Calculated properties

Calculations on AgAsO₂ [C2] (at a temperature of 300 K) with r2SCAN meta-GGA yield a phonon frequency at which cumulative κ_lat reaches 50% of the total of 31 1/cm and a phonon frequency at which cumulative κ_lat reaches 90% of the total of 463 1/cm.